DFT results

r2SCAN with HSE06 band edges run on monoclinic Sr3W2O9 (strontium tungsten oxide) in C2/c, La_Sr, site 4e at 0 0.24 0.25, in the growth that favours it most (remark: further charges may be stable) finished: formation energy (charge +1, Fermi level at VBM) = -3.50 eV, formation energy (charge 0, Fermi level at VBM) = 0.21 eV, formation energy (charge -1, Fermi level at VBM) = 5.12 eV
r2SCAN with HSE06 band edges run on GeS2 in I-42d, P on S's site, in the growth that favours it most finished: formation energy (charge +3, Fermi level at VBM) = -0.19 eV, formation energy (charge +2, Fermi level at VBM) = 0.93 eV, formation energy (charge +1, Fermi level at VBM) = 0.52 eV, formation energy (charge 0, Fermi level at VBM) = 1.24 eV, formation energy (charge -1, Fermi level at VBM) = 3.15 eV
r2SCAN with HSE06 band edges run on Cu2MgSnSe4 in I-4, Sb on Sn's site, in the growth that favours it most finished: formation energy (charge +1, Fermi level at VBM) = 0.22 eV, formation energy (charge 0, Fermi level at VBM) = 0.83 eV, formation energy (charge -1, Fermi level at VBM) = 1.88 eV
r2SCAN with HSE06 band edges run on tetragonal MgZn3Se4 (magnesium zinc selenide) in I-42m, Al_Zn, site 2b at 0 0 0.5, in the growth that favours it most finished: formation energy (charge +1, Fermi level at VBM) = -1.75 eV, formation energy (charge 0, Fermi level at VBM) = 0.90 eV